Calculated properties

Q: What does PET-OMAD-S (machine-learned potential) give for alpha-quartz silica?
A: The lattice thermal conductivity (κxx + κyy + κzz)/3 at room temperature is 5.851 W m⁻¹ K⁻¹, the phonon thermal conductivity perpendicular to the c-axis at room temperature is 4.462 W m⁻¹ K⁻¹, the lattice thermal conductivity parallel to c (300 K) is 8.629 W m⁻¹ K⁻¹ and the orientation-averaged phonon thermal conductivity at room temperature for isotopically pure material is 5.863 W m⁻¹ K⁻¹.
As measured, SiO2 (P3121) has a thermal conductivity of 8.8 W/(m K) (quartz, soil mineral component), a thermal conductivity of 6.8 W/(m K) (α-quartz, single crystal, in the basal plane, 273 K) and a thermal conductivity of 12 W/(m K) (α-quartz, along c, 273 K).